Calculated properties

We ran r2SCAN with HSE06 band edges on Zr3Sr on amorphous HfO2 (remark: a learned potential made the glass; doubtful) and found that its hole barrier is 4.651 eV.

We ran r2SCAN with hybrid band edges on amorphous Sr0.6Ti0.4O1.02N0.25 on 4H-SiC (remark: a learned potential made the glass) and found that its hole barrier is 1.355 eV.

When a film of InBi (001) on Ge4As2Te7 (0001) is calculated with r2SCAN+rVV10 with HSE06 band edges (remark: this method failed a lab check: a barrier's change between two metals on one substrate), the hole barrier is -0.11 eV.

When amorphous B0.7Si0.3O1.65 on GaN is calculated with r2SCAN with hybrid band edges (remark: a learned potential made the glass), the hole barrier is 2.548 eV.

When crystalline MoWN2 deposited on a-ZrO2, with 7 interfacial O atoms per nm² is calculated with r2SCAN with HSE06 band edges (remark: a learned potential made the glass; doubtful), the hole barrier is 3.666 eV.

We ran r2SCAN+rVV10 with HSE06 band edges on a film of Pt (110) on Bi2In4S9 (001) (remark: this method failed a lab check: a barrier's change between two metals on one substrate) and found that its hole barrier is 1.46 eV.

When Ta3Ca deposited on a-HfO2 is calculated with r2SCAN with HSE06 band edges (remark: a learned potential made the glass; doubtful), the hole barrier is 4.51 eV.

We ran r2SCAN with HSE06 band edges on PtW on amorphous HfO2 (remark: a learned potential made the glass; doubtful) and found that its hole barrier is 3.53 eV.

We ran r2SCAN with hybrid band edges on the a-Hf0.8Si0.2O1.71N0.19/GaN interface (remark: a learned potential made the glass) and found that its hole barrier is 0.699 eV.

When amorphous La0.9Ti0.1O0.94N0.4 on 4H-SiC is calculated with r2SCAN with hybrid band edges (remark: a learned potential made the glass), the hole barrier is 0.268 eV.

We ran r2SCAN with hybrid band edges on the a-Ga0.6Si0.4O1.03N0.44/GaN interface (remark: a learned potential made the glass) and found that its hole barrier is 0.123 eV.

When largely disordered Ni3Ti deposited on a-HfO2, with 7 interfacial O atoms per nm² is calculated with r2SCAN with HSE06 band edges (remark: a learned potential made the glass; doubtful), the hole barrier is 3.524 eV.

When crystalline V3Pt deposited on a-Al2O3, with 2 interfacial O atoms per nm² is calculated with r2SCAN with HSE06 band edges (remark: a learned potential made the glass; doubtful), the hole barrier is 4.374 eV.

We ran r2SCAN with HSE06 band edges on Pd3Sn deposited on a-HfO2 (remark: a learned potential made the glass; doubtful) and found that its hole barrier is 3.457 eV.

When crystalline TaWN2 deposited on a-ZrO2 is calculated with r2SCAN with HSE06 band edges (remark: a learned potential made the glass; doubtful), the hole barrier is 3.584 eV.

We ran r2SCAN with HSE06 band edges on crystalline CuMo on amorphous HfO2 with 4.5 O/nm² between them (remark: a learned potential made the glass; doubtful) and found that its hole barrier is 3.609 eV.

When amorphous Sm0.9Ti0.1O1.33N0.15 on 4H-SiC is calculated with r2SCAN with hybrid band edges (remark: a learned potential made the glass; 4f levels left out), the hole barrier is 1.15 eV.

We ran r2SCAN with hybrid band edges on amorphous Ca0.7Sc0.3O1.15 on 4H-SiC (remark: a learned potential made the glass) and found that its hole barrier is 2.862 eV.

We ran r2SCAN with HSE06 band edges on Ta3Ag on amorphous SiO2 (remark: a learned potential made the glass; doubtful) and found that its hole barrier is 5.351 eV.

When Co3Sb deposited on a-HfO2 is calculated with r2SCAN with HSE06 band edges (remark: a learned potential made the glass; doubtful), the hole barrier is 3.226 eV.

We ran r2SCAN+rVV10 with HSE06 band edges on a film of Ru4Si3 (001) on PbS (100) (remark: this method failed a lab check: a barrier's change between two metals on one substrate) and found that its hole barrier is 0.377 eV.

We ran r2SCAN with hybrid band edges on the a-Tm0.8Y0.2O1.5/GaN interface (remark: a learned potential made the glass; 4f levels left out) and found that its hole barrier is 1.368 eV.

We ran r2SCAN with hybrid band edges on the a-Si0.9Al0.1O0.43N1.01/4H-SiC interface (remark: a learned potential made the glass) and found that its hole barrier is 0.698 eV.

When crystalline Ti3VC4 deposited on a-ZrO2 is calculated with r2SCAN with HSE06 band edges (remark: a learned potential made the glass; doubtful), the hole barrier is 3.462 eV.